Calculated properties

Compound	Space group	Functional	Result
Zn3Pd4Si	I4/mmm	r2SCAN	energy above hull 35 meV/atom; cohesive energy 3.72 eV/atom; states at Fermi level 0.37 per eV per atom; unenhanced Sommerfeld coefficient 7.04 mJ/(mol K²); density 9.74 g/cm³
ZnRuY2C	P4/mmm	r2SCAN	energy above hull 0.0 meV/atom; cohesive energy 5.20 eV/atom; states at Fermi level 0.23 per eV per atom; unenhanced Sommerfeld coefficient 2.75 mJ/(mol K²); density 6.24 g/cm³
Pd4RhLa2Sb3	P-4m2	r2SCAN	energy above hull 109 meV/atom; cohesive energy 4.56 eV/atom; states at Fermi level 0.69 per eV per atom; unenhanced Sommerfeld coefficient 16.3 mJ/(mol K²); density 8.97 g/cm³; formation energy with spin-orbit coupling -0.823 eV/atom
CaAgZnSn2	I-4m2	r2SCAN	energy above hull 48 meV/atom; cohesive energy 2.90 eV/atom; states at Fermi level 0.20 per eV per atom; unenhanced Sommerfeld coefficient 2.40 mJ/(mol K²); density 6.23 g/cm³; formation energy with spin-orbit coupling -0.309 eV/atom
Pd9HfLa2	P4/mmm	r2SCAN	energy above hull 6 meV/atom; cohesive energy 5.10 eV/atom; states at Fermi level 0.22 per eV per atom; unenhanced Sommerfeld coefficient 6.2 mJ/(mol K²); density 11.13 g/cm³; formation energy with spin-orbit coupling -0.831 eV/atom
Zn2MgNaF8	C2/m	r2SCAN	energy above hull 34 meV/atom; cohesive energy 3.80 eV/atom; states at Fermi level 0.43 per eV per atom; unenhanced Sommerfeld coefficient 12.0 mJ/(mol K²); density 3.90 g/cm³
Cu2Sr3O6	I4/mmm	r2SCAN	energy above hull 62 meV/atom; cohesive energy 4.73 eV/atom; states at Fermi level 0.17 per eV per atom; unenhanced Sommerfeld coefficient 4.4 mJ/(mol K²); density 5.50 g/cm³
PtKO3	R-3	r2SCAN	energy above hull 49 meV/atom; cohesive energy 3.95 eV/atom; states at Fermi level 0.07 per eV per atom; unenhanced Sommerfeld coefficient 0.85 mJ/(mol K²); density 6.31 g/cm³; formation energy with spin-orbit coupling -0.967 eV/atom
Mg4La3Sr	Pmmm	r2SCAN	energy above hull 26 meV/atom; cohesive energy 2.65 eV/atom; states at Fermi level 0.91 per eV per atom; unenhanced Sommerfeld coefficient 17.20 mJ/(mol K²); density 3.81 g/cm³
Ag7Ca2	Cmcm	r2SCAN	energy above hull 0.0 meV/atom; cohesive energy 2.91 eV/atom; states at Fermi level 0.34 per eV per atom; unenhanced Sommerfeld coefficient 7.20 mJ/(mol K²); density 7.53 g/cm³
BiSnSr	Cmcm	r2SCAN+rVV10	energy above hull 84 meV/atom; cohesive energy 3.25 eV/atom; states at Fermi level 0.32 per eV per atom; unenhanced Sommerfeld coefficient 2.28 mJ/(mol K²); density 6.72 g/cm³; formation energy with spin-orbit coupling -0.602 eV/atom
Y8SiP3Se4	R-3m	r2SCAN	energy above hull 0.0 meV/atom; cohesive energy 5.54 eV/atom; states at Fermi level 0.31 per eV per atom; unenhanced Sommerfeld coefficient 11.7 mJ/(mol K²); density 5.01 g/cm³
Ga6Pd7Hf4	Im-3m	r2SCAN	energy above hull 55 meV/atom; cohesive energy 4.87 eV/atom; states at Fermi level 0.48 per eV per atom; unenhanced Sommerfeld coefficient 19.2 mJ/(mol K²); density 11.21 g/cm³; formation energy with spin-orbit coupling -0.678 eV/atom
ZrIr5P	P4/mmm	r2SCAN	energy above hull 1 meV/atom; cohesive energy 7.05 eV/atom; states at Fermi level 0.42 per eV per atom; unenhanced Sommerfeld coefficient 6.93 mJ/(mol K²); density 17.11 g/cm³; formation energy with spin-orbit coupling -0.638 eV/atom
AlFeMnCr	R3m	r2SCAN	energy above hull 160 meV/atom; cohesive energy 3.76 eV/atom; states at Fermi level 0.48 per eV per atom; unenhanced Sommerfeld coefficient 4.52 mJ/(mol K²); density 6.11 g/cm³
La2Zn3Sn3	Pmmm	r2SCAN	energy above hull 183 meV/atom; cohesive energy 3.17 eV/atom; states at Fermi level 0.44 per eV per atom; unenhanced Sommerfeld coefficient 8.32 mJ/(mol K²); density 7.00 g/cm³; formation energy with spin-orbit coupling -0.414 eV/atom
AgLaSi2	P2_1/m	r2SCAN	energy above hull 77 meV/atom; cohesive energy 4.54 eV/atom; states at Fermi level 0.33 per eV per atom; unenhanced Sommerfeld coefficient 3.08 mJ/(mol K²); density 6.02 g/cm³
InZnZr6	Pm-3	r2SCAN	energy above hull 28 meV/atom; cohesive energy 4.95 eV/atom; states at Fermi level 0.38 per eV per atom; unenhanced Sommerfeld coefficient 7.12 mJ/(mol K²); density 6.99 g/cm³
Ga3Ru6Mn6Ge	R-3m	r2SCAN	energy above hull 0.0 meV/atom; cohesive energy 4.68 eV/atom; states at Fermi level 0.50 per eV per atom; unenhanced Sommerfeld coefficient 19.0 mJ/(mol K²); density 9.42 g/cm³
Ga3Pt4PdY2	P-4m2	r2SCAN	energy above hull 71 meV/atom; cohesive energy 5.35 eV/atom; states at Fermi level 0.37 per eV per atom; unenhanced Sommerfeld coefficient 8.7 mJ/(mol K²); density 11.55 g/cm³; formation energy with spin-orbit coupling -0.972 eV/atom
W3Fe5Ca8O24	P-1	r2SCAN+U	energy above hull 11 meV/atom; states at Fermi level 0.11 per eV per atom; unenhanced Sommerfeld coefficient 10.4 mJ/(mol K²); density 5.53 g/cm³; states at Fermi level with spin-orbit coupling 0.11 per eV per atom
ZnMg5Y6	Cmmm	r2SCAN	energy above hull 14 meV/atom; cohesive energy 3.04 eV/atom; states at Fermi level 1.11 per eV per atom; unenhanced Sommerfeld coefficient 31.4 mJ/(mol K²); density 3.71 g/cm³
AlGa2Sc2	P4/mbm	r2SCAN	energy above hull 0.0 meV/atom; cohesive energy 4.13 eV/atom; states at Fermi level 0.54 per eV per atom; unenhanced Sommerfeld coefficient 6.30 mJ/(mol K²); density 4.57 g/cm³
Ni2CoFe	I4/mmm	r2SCAN	energy above hull 27 meV/atom; cohesive energy 4.77 eV/atom; states at Fermi level 0.58 per eV per atom; unenhanced Sommerfeld coefficient 5.52 mJ/(mol K²); density 8.87 g/cm³